formula	symmetry	theory	result
LiNi$_{2}$Al	P4/mmm, #123	LDA	volume of the unit cell (4 atoms) 43.16 Å³
A15 Mo$_{3}$Ir	-	r2SCAN	unit cell volume (Z = 2) 122.6 Å³
YMnH$_{8}$	Fm-3m, #225	PBEsol	unit-cell volume (40 atoms) 247.2 Å³
CoF$_{3}$	C222$_{1}$, #20	r2SCAN+U	unit cell volume (Z = 4) 179.5 Å³
TiPtGe	P6$_{3}$/mmc, #194	LDA	cell volume 89.30 Å³; number of atoms in the cell 6
BiAlAsO$_{6}$	P-31c, #163	r2SCAN	unit cell volume 198.4 Å³; number of atoms in the cell 18
RbVOBr$_{2}$Cl$_{2}$	C2, #5	SOGGA	volume of the conventional unit cell 379.2 Å³; number of formula units Z 2
GaAlO$_{3}$	R-3, #148	MACE-MPA-0 (machine-learned potential)	volume of the conventional unit cell (hexagonal axes, Z = 6) 280.2 Å³
Ag$_{2}$BiSbSe$_{4}$	Imma, #74	PBEsol	conventional cell volume (32 atoms) 747.3 Å³
Ag$_{4}$In$_{4}$S$_{6}$TeSe	P1, #1	PET-MAD-S 1.6 (machine-learned potential)	unit-cell volume 415.0 Å³; number of formula units Z 1; volume per atom 25.93 Å³
LaN$_{2}$	C2/c, #15	r2SCAN	cell volume V (12 atoms) 175.8 Å³; volume per atom 14.65 Å³
Ag$_{2}$SnF$_{6}$	P-31m, #162	r2SCAN	volume of the unit cell 138.1 Å³; number of atoms in the cell 9